Stillinger-Weber (force field) predicts that ZnCdHgS₃ [No. 9] has a unit-cell volume (24 atoms) of 555.2 Å³.
DFT (PBE) gives DyNiSn [Pnma] a unit-cell volume of 244.0 Å³, a number of formula units Z of 4 and a volume per atom of 20.33 Å³.
DFT (PBEsol) predicts that CoAlSi [No. 62] has a unit-cell volume of 155.8 Å³ and a number of formula units Z of 4.
r²SCAN+rVV10 predicts that CsK₂OI [No. 123] has a unit-cell volume (Z = 1) of 164.2 Å³.
r²SCAN+U predicts that perovskite neodymium manganite has a unit-cell volume of 241.6 Å³ and a number of formula units Z of 4.
r²SCAN+U predicts that copper(I) ferrite [No. 122] has a unit-cell volume (16 atoms) of 187.5 Å³.
r2SCAN meta-GGA predicts that Hf₄ZnSnC₂ [No. 187] has a unit-cell volume of 134.6 Å³ and a number of formula units Z of 1.
HSE12 gives Rb₃ClBr₂ [No. 71] a unit-cell volume (Z = 2) of 484.2 Å³.
DFT (PBEsol) predicts that In₃PSb₂ [No. 156] has a unit-cell volume of 188.5 Å³, a number of formula units Z of 1 and a volume per atom of 31.42 Å³.
PET-MAD-S 1.6 (machine-learned potential) gives PdSi [P213] a unit-cell volume (Z = 4) of 113.2 Å³.
DFT (PBEsol) gives ScNi₄Pt [No. 65] a unit-cell volume of 158.9 Å³ and a number of atoms in the cell of 12.
DFT (PBEsol) gives Li2CaMgBr4Cl2 [P1] a unit-cell volume (10 atoms) of 240.1 Å³ and a volume per atom of 24.01 Å³.
r2SCAN meta-GGA predicts that CoNi₆Pd [No. 123] has a unit-cell volume (8 atoms) of 89.28 Å³.
MACE-MPA-0 (machine-learned potential) predicts that Nb₄Ag₃Au₅ [No. 107] has a unit-cell volume of 429.1 Å³, a number of formula units Z of 2 and a volume per atom of 17.88 Å³.
HSE06 hybrid DFT gives Zr2TaRh [Cmmm] a unit-cell volume (8 atoms) of 150.9 Å³ and a volume per atom of 18.86 Å³.
r²SCAN+rVV10 predicts that ZrTi2Si6 [C222] has a unit-cell volume of 267.3 Å³, a number of formula units Z of 2 and a volume per atom of 14.85 Å³.